Simulation summary

Task: estimate the rVV10 result for USbAsO6 (Cm) (periodic 1/1 multilayer).
Answer: volume 14.7 Å³ per atom

Q: What does r2SCAN+rVV10 give for K2CeU2S6 (potassium cerium uranium sulfide) (C2/m)?
A: The formation energy is -1.91 eV per atom.

Q: What does r2SCAN+rVV10 give for a film of CuPd(110) on tin dioxide (110)?
A: The spacing is 1.65 Å.

Task: estimate the DFT (r2SCAN) result for marcasite FeTe2.
Answer: net magnetic moment 0.00 μB per atom

Q: What does DFT (r2SCAN) give for BaBi6O4(PO4)4 (P-1)?
A: The highest phonon frequency is 1114 cm-1, the highest longitudinal phonon frequency at gamma is 1113 cm-1, the mean phonon frequency is 398 cm-1, the Debye temperature of the mean phonon frequency is 763 K, the widest phonon gap is 319 cm-1 and the zero point energy is 74.0 meV/atom.

Q: What does hybrid DFT (HSE06) give for Ga2InB2P5 (Cm)?
A: The lowest optical phonon at the zone centre (negative if imaginary) is 71.76 cm⁻¹.

Q: What does DFT (r2SCAN) give for intermetallic CrAuSn4 (P4/mcc)?
A: The states at the Fermi level is 0.39 per eV per atom.

Q: What does r2SCAN+rVV10 give for AuGaSe2 (gold gallium selenide) (I-42m)?
A: The band centre from the valence band top (filled shells, Se 4p) is -2.78 eV.

Task: estimate the DFT (r2SCAN) result for EuGd2BeO5 (europium gadolinium beryllium oxide) (P21/c).
Answer: site moments (Eu) -6.71 μB

Task: estimate the r2SCAN and HSE06 result for Ag2MnGeS4 (I-4).
Answer: largest shear thickness coupling k2 8.0 %, largest clamped film e31f 0.40 C/m² and largest harvesting figure 2.2 GPa

Q: What does PBE+D3 give for C15 NbCo2 (Fd-3m)?
A: The formation energy is -0.19 eV per atom.
Experiment gives it a formation enthalpy of -13.7 kcal/mol (298 K).

Task: estimate the r2SCAN with HSE06 band edges result for Ga on Mg's site in inverse spinel MgGa2O4 (Imma) (in the growth that favours it most) (remark: further charges may be stable).
Answer: formation energy with Fermi level at valence band top (charge +1) -3.75 eV

Q: What does r2SCAN+rVV10 give for RaPtCl5 (C2/c)?
A: The mean Bader basin volume (Ra) is 30.6 Å³, the mean Bader basin volume (Pt) is 15.9 Å³ and the mean Bader basin volume (Cl) is 26.6 Å³.

Q: What does r2SCAN+U give for Co3OF5 (Amm2)?
A: The volume is 11.3 Å³ per atom.

Task: estimate the hybrid DFT (HSE06) result for FeTh2S5 (iron thorium sulfide) (C2/c).
Answer: electronic permittivity 7.70, refractive index 2.77, birefringence 0.083, reflectance below the gap 0.221 and electronic polarisability 28.5 Å³ per formula unit

Task: estimate the DFT (r2SCAN) result for intermetallic SrMg (Pm-3m).
Answer: mean Bader charge (Sr) 1.14 e and mean Bader charge (Mg) -1.14 e

Q: What does DFT (r2SCAN) give for intermetallic Y2CuGa (Fm-3m)?
A: The states at the Fermi level is 0.57 per eV per atom.

Task: estimate the r2SCAN+U+rVV10 shifted to the HSE06 gap result for K2MnVBr6 (potassium manganese vanadium bromide) (P21/c).
Answer: refractive index at long wavelengths 1.85, electronic permittivity 3.43, refractive index at 589 nm 1.89, birefringence at long wavelengths 0.005, birefringence at 589 nm 0.005 and Abbe number 29

Q: What does DFT (r2SCAN) give for Li7O2I3 (I4/mmm) (remark: doubtful)?
A: The birefringence (extraordinary less ordinary index) is -0.025.

Task: estimate the derived from Boltzmann transport at a constant relaxation time (r2SCAN's bands fitted to HSE06's, with spin-orbit coupling), and from Boltzmann transport with scattering in proportion to the density of states (r2SCAN's bands fitted to HSE06's, with spin-orbit coupling) result for BiCuTe2 (bismuth copper telluride) (R3m) (temperature: 300, bands: hse06).
Answer: Seebeck coefficient without doping at 300 K on which both models agree -66 μV/K

Q: What does DFT (r2SCAN) give for interstitial O next to interstitial O in HfZrO4 (Pc) (an ordered alloy) (remark: the host may rearrange around O_i–O_i(+4); O_i–O_i(+4) may not be converged)?
A: The metastable transition level above valence band (+4/+3) is 0.12 eV.

Q: What does DFT (r2SCAN) give for Cs2MgCoAg2S4 (C222)?
A: The largest spin moment on one atom is 2.414 μB and the median energy of the optical transitions is 6.137 eV.

Q: What does r2SCAN+U give for Ba3MgFe2O9 (P-3m1)?
A: The magnetisation is 0.39 T and the spin polarisation at Fermi level is -41 %.

Task: estimate the DFT (r2SCAN) result for Sr5Ta5O17 (strontium tantalum oxide) (Pnnm).
Answer: states at Fermi level with spin-orbit coupling 0.09 per eV per atom

Q: What does DFT (r2SCAN) give for La6Mg23C (Fm-3m)?
A: The elastic constant (C11) is 61.4 GPa, the elastic constant (C12) is 30.2 GPa and the elastic constant (C44) is 31.9 GPa.

Q: What does r2SCAN + SOC give for negative charge carriers (e⁻) in SrCa2F6 (strontium calcium fluoride) (I4/mmm)?
A: The Seebeck coefficient at 600 K (doping 1e+18 per cm³) is -517 μV/K, the Seebeck coefficient at 600 K (doping 1e+19 per cm³) is -321 μV/K and the Seebeck coefficient at 600 K (doping 1e+20 per cm³) is -141 μV/K.

Q: What does r2SCANh give for Y2Sc4O9 (Cm)?
A: The calculated widest gap near the Fermi level is 5.063 eV and the calculated gap between filled and empty levels is 5.063 eV.

Q: What does DFT (r2SCAN) give for AuNpO2(TeO3)2 (C2/m)?
A: The r2SCAN gap without the coupling is 0.36 eV.

Q: What does r2SCAN+U give for the (1 0 0) face of SrCoF5 (strontium cobalt fluoride) (C2/c) (top layer F, then F and SrCoF)?
A: The moment within spheres of topmost atoms (Co) is 3.01 μB.

Task: estimate the rVV10 result for YZnAsS (R-3m).
Answer: lowest optical phonon at the zone centre (negative if imaginary) 51.01 cm⁻¹

Q: What does DFT (r2SCAN) give for InAl2CrS6 (C2/c)?
A: The Curie Weiss temperature is 54 K.

Task: estimate the r2SCAN+rVV10 result for cubic sodium chloride (100) on a tetragonal Si3Ge(110) [diamond structure (100)] substrate.
Answer: work of separation 0.318 J/m², shortest distance across 3.10 Å and interface dipole -0.250 eV